Computed values

Sc$_4$BiSb$_3$Te$_4$ in I4mm was studied in HISS, where its unit cell volume equals 658.6 Å³, its number of formula units Z equals 2 and its volume per atom equals 27.44 Å³.